CuInY (P6̄2m); optB88-vdW; unit cell volume (Z = 3): 190.6 Å³
AsMgSeY (R3m); HSE06; volume of the unit cell (hexagonal axes, 12 atoms): 277.1 Å³
szmikite (MnSO₄·H₂O); r²SCAN+U; cell volume: 385.9 Å³; number of atoms in the cell: 36
D022 niobium trialuminide (I4/mmm); LAK; conventional cell volume: 128.6 Å³; number of atoms in the cell: 8
F₆MgPdTl₂ (I4/mmm); r²SCAN+rVV10; conventional cell volume: 302.8 Å³; number of atoms in the cell: 20; volume per atom: 15.14 Å³
K₂O₁₁Sb₄ (C2/m); r²SCAN; unit-cell volume: 1060 Å³; number of atoms in the cell: 68
PbBrF (lead bromide fluoride) (P6̄m2); r²SCAN; conventional cell volume: 69.81 Å³; number of formula units Z: 1
BaGa₃Sn₂ (P3̄m1); SevenNet-0 (machine-learned potential); unit cell volume: 161.4 Å³; number of atoms in the cell: 6
W2MoPt (P4/mmm); PET-OMAD-S (machine-learned potential); volume of the conventional unit cell: 61.06 Å³; number of formula units Z: 1; volume per atom: 15.27 Å³
Al₄Rh₃ (C2/m); BEEF-vdW; unit cell volume (Z = 2): 210.6 Å³
CoPt (Pnma); GGA-PBEsol; unit cell volume (Z = 4): 103.8 Å³
AsYZr (P4/nmm); GGA-PBE; cell volume V: 134.7 Å³; number of formula units Z: 2
AlO₄W (C2/m); MACE-MPA-0 (machine-learned potential) (remark: doubtful); volume of the conventional unit cell (24 atoms): 255.4 Å³
Ga₃MnNd (Pnma); GGA-PBE; volume of the unit cell: 388.4 Å³; number of atoms in the cell: 20; volume per atom: 19.42 Å³
In₂PSb (P4̄m2); GGA-PBEsol; volume of the unit cell (4 atoms): 94.29 Å³
AlS₃Si (P3̄1m); GGA-PBEsol; unit cell volume: 190.0 Å³; number of atoms in the cell: 10
HfSi₄Ti₂V (Pmm2); PET-OMat-S (machine-learned potential); unit cell volume: 122.1 Å³; number of formula units Z: 1
CsO₃ (caesium ozonide) (P2₁/c); r²SCAN; conventional cell volume (16 atoms): 327.2 Å³
Ge₁₆OsRh₃₁ (Pm); r²SCAN; volume of the conventional unit cell (48 atoms): 673.4 Å³; volume per atom: 14.03 Å³
GePtSiY (Cm); r²SCAN; cell volume (32 atoms): 601.8 Å³
Fe₂O₆SrTi (P4/mmm); rigid-ion Morse (force field); unit cell volume (Z = 1): 114.6 Å³
yttrium hafnate pyrochlore; r²SCAN0; unit cell volume: 1131 Å³; number of atoms in the cell: 88
Al₂MoZn (I4/mmm); r²SCAN; cell volume (8 atoms): 117.1 Å³
Mo₂Nb₂Ru (I4/mmm); PET-OMat-S (machine-learned potential); unit cell volume (Z = 2): 164.2 Å³